First-principles data

[r2SCAN+U+rVV10] NaSnVCl6 (P-31c): electric field gradient (EFG) Vzz at sodium nuclei = 0.28 ×10²¹ V/m², asymmetry parameter of the electric field gradient at Na = 0.00, magnitude of e²qQ/h at the Na site = 0.699 MHz, highest ν_NQR(Na) = 0.350 MHz, electric field gradient (EFG) Vzz at tin nuclei = 0.117 ×10²¹ V/m², asymmetry parameter of the electric field gradient at Sn = 0.00
[r2SCAN shifted to the HSE06 gap] monoclinic Na3Y2NpS6 (C2/m, #12): refractive index n (λ → ∞) = 2.24, high-frequency dielectric constant = 5.01, real part of the complex refractive index at 589 nm = 2.45, birefringence Δn at long wavelengths = 0.210, double refraction for 589 nm light = 0.445, direct-transition absorption onset at α = 1 × 10⁴ cm⁻¹ = 2.23 eV
[r2SCAN+rVV10 and r2SCAN] orthorhombic Ba2CdAs2 (Cmc21, #36): stiffness coefficient c44 = 19.7 GPa, stiffness coefficient c55 = 30.2 GPa, stiffness coefficient c66 = 30.6 GPa
[r2SCAN with HSE06 band edges] monoclinic Ag2TeS3 (Cc, #9), Sr on the Ag site, Wyckoff position 4a at (0.0, 0.28, 0.46), chemical potentials most favourable to the defect: formation energy ΔEf with the Fermi level at the center of the bandgap = 0.81 eV
[DFT (PBEsol)] cubic Y3ScS4 (Pm-3m, #221): electronic DOS in a window of about ±0.4 eV centered on the Fermi energy = 0.467 states/eV per atom, isotropic shear modulus μ (Hill approximation) = 49.19 GPa, Hill-averaged Young's modulus = 127.6 GPa, maximum zone-centre phonon frequency ω_max of the modelled cell = 319.8 cm^-1, alloy formation enthalpy from the Fm-3m parent compounds ScS and YS = 28.32 meV atom⁻¹, Hill-averaged Poisson ratio = 0.297
[HSE06 hybrid DFT] tetragonal WCo3Al2 (P4/mmm, #123), (001)-plane biaxial strain: +1.5%: average volume per atom = 11.8 Å³/atom
[DFT (PBEsol)] orthorhombic MoPtNi2 (Pmm2, #25): softest optical mode frequency at q = 0 (negative if unstable) = 108.6 cm^-1, EPC constant λ = 0.560, electron mean free path at 300 K = 3.099 nm
[r2SCAN+rVV10] cubic RhSi(100) deposited on cubic Nb3Ge(100): ideal work of separation (W_sep) = 3.31 J/m^2, shortest nearest-neighbor distance across the interface = 2.48 angstrom, work function of the film minus that of the substrate = 0.916 eV
[r2SCAN+rVV10] monoclinic Ga3AsTeSe2 (Cm, #8), at a temperature of 300 K: phononic part of the thermal conductivity = 7.1 W/m·K, κ_lat without phonon-isotope scattering = 7.3 W/m·K, phonon thermal conductivity κph in grains of size 100 nm = 4.3 W/m·K, lattice contribution to the thermal diffusivity = 4.6 mm²/s, CV = 1.54 MJ/(m³ K), specific-heat-weighted anharmonic phonon linewidth in percent of frequency = 0.86
[r2SCAN meta-GGA] monoclinic Ba8Pd3Pt2 (C2/m, #12): stiffness coefficient c11 = 35.3 GPa, stiffness coefficient c12 = 13.9 GPa, stiffness coefficient c13 = 12.9 GPa, stiffness coefficient c22 = 34.7 GPa, stiffness coefficient c23 = 13.2 GPa, stiffness coefficient c33 = 24.9 GPa
[r2SCAN meta-GGA] tetragonal Mn2Co (I4/mmm, #139): magnitude of e²qQ/h at the Co site = 16.1 MHz, highest ν_NQR(Co) = 3.45 MHz
[r2SCAN meta-GGA] orthorhombic Ti2AuN (Cmcm, #63): average Bader charge of Ti = 1.54 e, average Bader charge of Au = -1.14 e, average Bader charge of N = -1.93 e
[r2SCAN meta-GGA] tetragonal CaHfTaIr2 (I-4m2, #119): ε1 at 633 nm = 1.9, imaginary dielectric function ε2(633 nm) = 14
[r2SCAN meta-GGA] monoclinic Ba3Pd7Ge4 (C2/m, #12): mean Ba Bader volume = 25.9 Å^3, mean Pd Bader volume = 21.4 Å^3, mean Ge Bader volume = 20.2 Å^3
[r2SCAN with HSE06 band edges] PdBi2/InGaAs2(001) interface (remark: this method failed its lab check): n-type barrier height = 0.05 eV, p-type barrier height = 0.47 eV
[r2SCAN+SOC] orthorhombic ScPtNiCu (Pmmm, #47): average volume per atom = 13.9 Å³/atom
[HSE06+D3] monoclinic C2H6Mg (P21/c, #14): theoretical Eg = 4.88 eV
[HSE06 hybrid DFT] cubic HgAl2S4 (Fd-3m, #227): theoretical lowest direct bandgap = 2.37 eV, theoretical band-gap energy (incl. SOC) = 2.34 eV
[r2SCAN meta-GGA] monoclinic Y4Si3H4Br4F10 (C2/m, #12), (11-3)-oriented surface (remark: perhaps lowered by a distortion): E_surf = 0.27 J/m^2
[r2SCAN meta-GGA] triclinic Hf7TiO16 (P-1, #2), at a temperature of 300 K: κ_lat (a axis) = 6.1 W/m·K, lattice thermal conductivity along the b axis = 5.4 W/m·K, c-axis phonon thermal conductivity kph = 5.2 W/m·K
[r2SCAN meta-GGA] Cu2Pd3O8 (C2/m): average volume per atom = 11.0 Å³/atom
[optB88-vdW] PoBiBr (P3m1), +2% uniaxial strain along [11-20]: average volume per atom = 36.9 Å³/atom
[r2SCAN meta-GGA] tetragonal Cu5InTe (P4/mmm, #123): electronic DOS in a window of about ±0.2 eV centered on the Fermi energy = 0.260 states/eV per atom
[vdW-DF3-opt2] tetragonal TaMoGa (I4mm, #107): average volume per atom = 16.1 Å³/atom